First-principles data

| Crystal | Symmetry | Functional | Result |
|---|---|---|---|
| orthorhombic hafnium orthosilicate (HfSiO4) | Cmmm, No. 65 | HSE06 | unit cell volume (Z = 2) 120.4 Å³ |
| monoclinic lithium metaarsenate (LiAsO3) | C2/c, No. 15 | HSE06 | cell volume 501.2 Å³; number of atoms in the cell 40 |
| orthorhombic Al2B3Ga3N8 | Pmm2, No. 25 | PBE+D3(BJ) | volume of the conventional unit cell (Z = 1) 197.0 Å³; volume per atom 12.31 Å³ |
| orthorhombic Ge2N3Na | Cmc21, No. 36 | GGA-PBE | conventional cell volume (24 atoms) 302.4 Å³ |
| Ga4NSbPAs | I-4 | PET-OMat-S (machine-learned potential) | cell volume 329.7 Å³; number of atoms in the cell 16 |
| GeSiN2O | Cm | r²SCAN | cell volume 128.5 Å³; number of formula units Z 2 |
| SbPSe | Immm | r²SCAN | cell volume (12 atoms) 285.7 Å³; volume per atom 23.81 Å³ |
| tetragonal CoGa5U | P4/mmm, No. 123 | HISS | unit cell volume 117.7 Å³; number of atoms in the cell 7 |
| orthorhombic In4IrLa2Ru | Amm2, No. 38 | r²SCAN | conventional cell volume 372.8 Å³; number of atoms in the cell 16 |
| orthorhombic CrLiO4V | Imma, No. 74 | r2SCAN+U | unit-cell volume (28 atoms) 281.4 Å³ |
| tetragonal GeInO6Ta | P42nm, No. 102 | r²SCAN | conventional cell volume 202.0 Å³; number of atoms in the cell 18 |
| monoclinic CoPtSe4 | P2/m, No. 10 | LDA | volume of the unit cell (Z = 1) 111.5 Å³; volume per atom 18.58 Å³ |
| orthorhombic cesium tetrachloromercurate (Cs2HgCl4) | Pnma, No. 62 | r2SCAN+rVV10 | unit-cell volume 963.5 Å³; number of formula units Z 4 |
| tetragonal MoOS | P4/nmm, No. 129 | GGA-PBE | volume of the unit cell (6 atoms) 92.86 Å³ |
| monoclinic Cr4F2Ir2O9 | C2/m, No. 12 | PBE+U | cell volume 415.5 Å³; number of atoms in the cell 34; volume per atom 12.22 Å³ |
| orthorhombic F6MnRbSc | Ima2, No. 46 | r²SCAN | conventional cell volume (Z = 4) 643.7 Å³ |